{"formula": "Ba4MnN4", "sg": "P-1", "xc": "r2SCAN", "calculated minimum direct band gap [eV]": 0.28}
{"formula": "rutile germanium dioxide", "case": "at 600 K", "xc": "r2SCAN", "third-order anharmonic force in classically sampled thermal configurations as a percent of the harmonic force": 15, "percentage contribution of four-phonon processes to the scattering of heat-carrying phonons": 6, "percent of lattice heat conduction due to interband phonon tunneling": 2}
{"formula": "LaAu4Zn2", "sg": "I4/mmm", "xc": "r2SCAN", "remark": "metallic, and in good metals electrons carry most of the heat", "B/G": 4.26, "longitudinal sound velocity [km s⁻¹]": 3.34, "transverse sound velocity [km s⁻¹]": 1.41, "mean sound speed [km s⁻¹]": 1.60, "Debye temp. [K]": 178, "minimum lattice thermal conductivity [W/mK]": 0.48}
{"formula": "rock-salt lead sulfide", "xc": "rVV10", "formation energy [eV per atom]": -0.70, "measured": "formation enthalpy = -100.4 kJ/mol (298 K)"}
{"formula": "PdNiGe2Si2", "sg": "R-3m", "case": "on the lattice of CoNiGe2Si2", "xc": "SevenNet-0 (machine-learned potential)", "lowest zone-center optical phonon frequency (negative if imaginary) [cm^-1]": -39.99}
{"formula": "BaPdSnSb", "sg": "Cmcm", "xc": "r2SCAN+rVV10", "shear modulus G [GPa]": 26.2, "Young's modulus of elasticity [GPa]": 68.8, "Poisson ratio (ν)": 0.31, "crystallographic density Dx [g/cm³]": 7.26, "bulk modulus [GPa]": 60.3, "universal elastic anisotropy (AU)": 0.17}
{"formula": "alpha-BaZn2P2", "xc": "r2SCAN", "per-atom electron population of the occupied Ba(5p) states": 6.0, "VBM-referenced center of mass of the occupied Ba 5p partial DOS [eV]": -13.63, "per-atom electron population of the occupied Zn(3d) states": 10, "VBM-referenced center of mass of the occupied Zn 3d partial DOS [eV]": -7.42, "per-atom electron population of the occupied P(3p) states": 4.8, "VBM-referenced center of mass of the occupied P 3p partial DOS [eV]": -2.75}
{"formula": "double perovskite Ba2YReO6", "xc": "r2SCAN", "formation energy [eV per atom]": -2.92}
{"formula": "MgHg2CdTe4", "sg": "I-42m", "case": "F substituting for Te, in the growth that favours it most", "xc": "r2SCAN+rVV10 with HSE06 band edges", "formation energy (EF = Eg/2) [eV]": 1.80}
{"formula": "Ba2LaNbO6", "sg": "R-3", "case": "+1.6% biaxial strain in the (0001) plane, other dimensions held", "xc": "r2SCAN", "strain energy [meV atom⁻¹]": 7.741, "mean biaxial stress (tension positive) [GPa]": 4.597}
{"formula": "CaMg2Br6", "sg": "C2/m", "xc": "r2SCAN+rVV10", "V/N [A^3/atom]": 28.5}
{"formula": "α-quartz silica", "case": "Na-Al pair (Na_{i}–Al_{Si})", "xc": "r2SCAN", "remark": "the host may rearrange around Al_Si–Na_i(-2); some electrons of Al_Si–Na_i(-2) may be the host's own", "metastable (−1/−2) level relative to the valence band maximum [eV]": 5.77}
{"formula": "cesium hexachlorocerate(IV)", "sg": "P-3m1", "xc": "r2SCAN+SOC", "intrinsic Seebeck coefficient at 900 K [uV/K]": 1100}
{"formula": "Mg2CdSeS2", "sg": "Cmc21", "xc": "r2SCAN+rVV10", "spontaneous polarization [μC cm⁻²]": 53.3, "upper bound on the polarization switching barrier [meV atom⁻¹]": 60.6, "upper bound on the polar well depth [meV atom⁻¹]": 60.6, "intrinsic coercive field Ec (upper bound) [MV/cm]": 22.8, "E_nonpolar − E_polar [meV atom⁻¹]": 60.6}
{"formula": "AgGeTeSe", "sg": "P4mm", "xc": "r2SCAN+rVV10", "principal component of the electric field gradient at the silver site [×10²¹ V/m²]": 2.70, "(Vxx − Vyy)/Vzz at the Ag site": 0.00, "principal component of the electric field gradient at the germanium site [×10²¹ V/m²]": -6.00, "(Vxx − Vyy)/Vzz at the Ge site": 0.00, "Ge quadrupolar coupling constant CQ (absolute value) [MHz]": 28.4, "highest-frequency Ge NQR line [MHz]": 4.74}
{"formula": "YAg2", "sg": "I4/mmm", "case": "(101) surface, top layer Ag, then Ag", "xc": "r2SCAN", "WF [eV]": 3.91}